r²SCAN+rVV10 run on monoclinic MnLaBaTe₄ (space group P2₁/m, #11) finished: average partial charge on barium by Bader partitioning = 1.42 e, average partial charge on lanthanum by Bader partitioning = 1.74 e, average partial charge on manganese by Bader partitioning = 0.85 e, average partial charge on tellurium by Bader partitioning = -1.00 e
r²SCAN with HSE06 band edges run on ZnInGaO4 (space group R3m), K on Zn's site (remark: further charges may be stable) finished: emission FWHM at 300 K for electron capture in charge state 0 = 0.56 eV
r2SCAN run on orthorhombic BeZn₂O₃ (space group Imm2, #44) finished: formation energy = -2.02 eV/atom
HSE06 run on Cu3VSe2Te2 (space group R3m) finished: calculated band-gap energy = 1.42 eV
HSE06 run on monoclinic Se₂Cl₂ (selenium monochloride) (space group P2₁/c, #14) finished: calculated minimum vertical gap between the valence and conduction bands = 3.10 eV, calculated band gap in the presence of spin-orbit coupling = 3.04 eV
r²SCAN+rVV10 run on La8Bi3Sb3 (space group C2) finished: La–Sb nearest-neighbor distance = 3.21 angstrom, La–Bi nearest-neighbor distance = 3.27 angstrom
r²SCAN+rVV10 run on tetragonal AlGaHgSe₄ (space group I4̄, #82) finished: magnitude of the Al quadrupole coupling constant = 2.47 MHz, highest ν_NQR(Al) = 0.740 MHz, EFG V_zz (Se) = -15.7 ×10²¹ V/m², selenium electric field gradient (EFG) asymmetry parameter = 0.58
r²SCAN with spin–orbit coupling run on h-magnesia, hole carriers finished: thermoelectric power at 300 K and a carrier density of 1e+18 cm⁻³ = 521 uV/K, thermoelectric power at 300 K and a carrier density of 1e+19 cm⁻³ = 325 uV/K, thermoelectric power at 300 K and a carrier density of 1e+20 cm⁻³ = 146 uV/K, thermoelectric power at 300 K and a carrier density of 1e+21 cm⁻³ = 47 uV/K